beta-K2SO4-type barium orthosilicate, (100) surface plane, top layer Ba, then 3 O, Si and BaO, from the bulk band edges by DFT (r2SCAN) → surface ionization energy 5.31 eV
Ba2ZnTeO6 [Fm-3m], (100) surface, ending in ZnTeO4 over O, from the bulk band edges by hybrid DFT (HSE06) → surface ionization energy 7.42 eV